Calculated properties

DFT-r2SCAN run on TiTbSi (P4/nmm) finished: energy above hull = 0.0 meV/atom, states at Fermi level = 0.41 per eV per atom, unenhanced Sommerfeld coefficient = 2.88 mJ/(mol K²), density = 6.26 g/cm³, net moment without 4f moments = 0.21 μB per formula unit
DFT-r2SCAN run on Ca2Mg12In7 (P-3) finished: energy above hull = 14 meV/atom, cohesive energy = 2.19 eV/atom, states at Fermi level = 0.34 per eV per atom, unenhanced Sommerfeld coefficient = 16.8 mJ/(mol K²), density = 3.87 g/cm³
DFT-r2SCAN run on NbCuO3 (P2_1/c) finished: vibrational entropy (50 K) = 10.5 J/(mol K), vibrational entropy (100 K) = 33.5 J/(mol K), vibrational entropy (200 K) = 78.5 J/(mol K), vibrational entropy (298 K) = 115.0 J/(mol K), vibrational entropy (600 K) = 192.0 J/(mol K), vibrational entropy (1000 K) = 253.0 J/(mol K)
DFT-r2SCAN run on FeLaGe2 (P-1) finished: energy above hull = 45 meV/atom, cohesive energy = 4.64 eV/atom, states at Fermi level = 0.41 per eV per atom, unenhanced Sommerfeld coefficient = 3.88 mJ/(mol K²), density = 6.97 g/cm³
r2SCAN+rVV10 run on melt-quenched amorphous ZnGaZrOx (Zn:Ga:Zr = 55:28:17) (remark: a learned potential made the glass) finished: vibrational entropy at 300 K = 2.60 k_B per atom, zero-point energy = 63.5 meV/atom
PBEsol+DMFT run on TiMo2Se6 (P-31m) finished: electronic heat capacity coefficient γ = 10.971 mJ/(mol K²)
DFT-r2SCAN run on Sc2Se3 (R-3c) finished: lowest optical phonon at the zone centre (negative if imaginary) = 84.54 cm⁻¹, mean linear thermal expansion coefficient at 300 K = 8.882 10⁻⁶/K, mean Grüneisen parameter at 300 K = 1.192, heat capacity at constant pressure at 300 K = 119.05 J/(mol K), entropy at 298.15 K = 171.80 J/(mol K)
PBEsol+DMFT run on CoTiGe2 (P4/nmm), (100)-oriented surface, 3.7 Å film (remark: doubtful: the k-mesh, or the interpolation on it, may be too coarse) finished: electronic heat capacity coefficient γ = 4.948 mJ/(mol K²)
DFT-r2SCAN run on Os4UP12 (Im-3) finished: energy above hull = 0.0 meV/atom, cohesive energy = 5.27 eV/atom, states at Fermi level = 0.04 per eV per atom, unenhanced Sommerfeld coefficient = 1.5 mJ/(mol K²), density = 8.62 g/cm³, formation energy with spin-orbit coupling = -0.639 eV/atom
DFT-r2SCAN run on SnIn5 (C2/m) finished: cohesive energy = 2.52 eV/atom, states at Fermi level = 0.43 per eV per atom, unenhanced Sommerfeld coefficient = 6.00 mJ/(mol K²), density = 7.09 g/cm³, formation energy with spin-orbit coupling = 0.020 eV/atom
DFT-r2SCAN run on G-phase Fe16Ta6Si7 finished: energy above hull = 54 meV/atom, cohesive energy = 5.66 eV/atom, states at Fermi level = 0.55 per eV per atom, unenhanced Sommerfeld coefficient = 38.0 mJ/(mol K²), density = 9.94 g/cm³, formation energy with spin-orbit coupling = -0.312 eV/atom
DFT-r2SCAN run on GaMoRh2 (P4/mmm) finished: energy above hull = 0.0 meV/atom, cohesive energy = 5.30 eV/atom, states at Fermi level = 0.39 per eV per atom, unenhanced Sommerfeld coefficient = 3.72 mJ/(mol K²), density = 11.02 g/cm³
PBEsol+DMFT run on Ti2NbMoSe8 (Cm), +1% biaxial strain in the (100) plane finished: electronic heat capacity coefficient γ = 36.04 mJ/(mol K²)
PBEsol+DMFT run on HfFe4Si3 (P4/mmm) finished: electronic heat capacity coefficient γ = 7.560 mJ/(mol K²)
r2SCAN+rVV10 run on La4ZnSe3 (I4/mmm) finished: energy above hull = 14 meV/atom, cohesive energy = 5.11 eV/atom, states at Fermi level = 0.46 per eV per atom, unenhanced Sommerfeld coefficient = 8.64 mJ/(mol K²), density = 6.22 g/cm³
PET-OMAD-S (machine-learned potential) run on Heusler GaNi2Hf finished: lowest optical phonon at the zone centre (negative if imaginary) = 118.5 cm⁻¹, mean linear thermal expansion coefficient at 300 K = 14.08 10⁻⁶/K, mean Grüneisen parameter at 300 K = 2.331, heat capacity at constant pressure at 300 K = 98.48 J/(mol K), entropy at 298.15 K = 150.32 J/(mol K)
r2SCAN+U run on PtCoNd2O6 (P2_1/c) finished: vibrational entropy (50 K) = 16 J/(mol K), vibrational entropy (100 K) = 57 J/(mol K), vibrational entropy (200 K) = 144 J/(mol K), vibrational entropy (298 K) = 216 J/(mol K), vibrational entropy (600 K) = 370 J/(mol K), vibrational entropy (1000 K) = 493 J/(mol K)
DFT-r2SCAN run on Fe17Th2 (R-3m) finished: energy above hull = 13 meV/atom, cohesive energy = 4.79 eV/atom, states at Fermi level = 0.63 per eV per atom, unenhanced Sommerfeld coefficient = 28.1 mJ/(mol K²), density = 8.75 g/cm³, formation energy with spin-orbit coupling = 0.003 eV/atom
r2SCAN+rVV10 run on CrSbS4 (C2/m) finished: vibrational entropy (50 K) = 11.4 J/(mol K), vibrational entropy (100 K) = 40.2 J/(mol K), vibrational entropy (200 K) = 105.0 J/(mol K), vibrational entropy (298 K) = 154.8 J/(mol K), vibrational entropy (600 K) = 253.2 J/(mol K), vibrational entropy (1000 K) = 328.2 J/(mol K)
r2SCAN+rVV10 run on TlAuRbSb (Amm2) finished: energy above hull = 75 meV/atom, cohesive energy = 2.73 eV/atom, states at Fermi level = 0.15 per eV per atom, unenhanced Sommerfeld coefficient = 1.40 mJ/(mol K²), density = 7.76 g/cm³, formation energy with spin-orbit coupling = -0.260 eV/atom
PBEsol+DMFT at 600 K with a fixed double counting run on Hf3Fe3GaGe2 (P-62m), double counting: fixed, bands: pbesol, kelvin: 600 finished: magnetic ions' share of the states at the poorer edge of the gap by DMFT, taken as 0 if there is no gap or a wide band sets it = 0.00 %, electronic heat capacity coefficient by DMFT = 31.5 mJ/(mol K²)
DFT-r2SCAN run on Ga3Rh2Ca3 (Pnma) finished: energy above hull = 11 meV/atom, cohesive energy = 3.90 eV/atom, states at Fermi level = 0.49 per eV per atom, unenhanced Sommerfeld coefficient = 9.28 mJ/(mol K²), density = 5.11 g/cm³
PBEsol+DMFT run on HfZrMoIr (F-43m) finished: electronic heat capacity coefficient γ = 12.248 mJ/(mol K²)
PBEsol+DMFT run on FeMn2B2 (P4/mbm) finished: electronic heat capacity coefficient γ = 63.70 mJ/(mol K²)